Computed values

| Formula | Symmetry | Functional | Result |
|---|---|---|---|
| BaRhSbO6 | P312 | HISS | volume of the conventional unit cell 135.7 Å³; number of atoms in the cell 9; volume per atom 15.07 Å³ |
| MgAg$_{2}$SnSe$_{4}$ | P$\bar{4}$2m | hybrid DFT (HSE06) | conventional cell volume 220.8 Å³; number of atoms in the cell 8; volume per atom 27.60 Å³ |
| B2 MgRh | - | DFT (r2SCAN) | cell volume 29.52 Å³; number of atoms in the cell 2 |
| Sr$_{4}$PbO$_{5}$ | I4/mmm | DFT-PBEsol | unit cell volume 339.9 Å³; number of formula units Z 2 |
| NdRe2B2 | Fddd | DFT-PBE | unit cell volume 622.4 Å³; number of atoms in the cell 40 |
| WCu$_{3}$As$_{4}$ | P$\bar{6}$m2 | r2SCAN+rVV10 | volume of the conventional unit cell 129.4 Å³; number of formula units Z 1; volume per atom 16.18 Å³ |
| KNaMn$_{2}$F$_{6}$ | Cm | r2SCAN+U | cell volume V 275.8 Å³; number of formula units Z 2 |
| Ni5Ga3Sn2 | Cmcm | DFT (r2SCAN) | unit cell volume 563.6 Å³; number of formula units Z 4; volume per atom 14.09 Å³ |